crystal & space group & functional & result \\
\hline
Co21In2B6 & Fm-3m & DFT (PBE) & cell volume 1183 Å³; number of formula units Z 4 \\
tetragonal ordered PtSe$_{0.5}$S$_{0.5}$ & P$\bar{4}$m2, no. 115 & HSE06 hybrid DFT & cell volume 80.28 Å³; number of atoms in the cell 4 \\
Cu4Zn5 & I4/mmm & r2SCAN meta-GGA & conventional cell volume (Z = 2) 227.3 Å³; volume per atom 12.63 Å³ \\
InGaO3 & R-3 & r2SCAN meta-GGA & cell volume V (hexagonal axes) 333.9 Å³; number of formula units Z 6; volume per atom 11.13 Å³ \\